r²SCAN+rVV10 predicts that GaAsO4 (gallium(III) arsenate) (P-421m) has a net moment of 0.00 μB per formula unit.
LDA predicts that MnSb2 (manganese diantimonide) (I4/mcm) (remark: other calculations of this phase find no net moment) has a net moment of 2.93 μB per formula unit.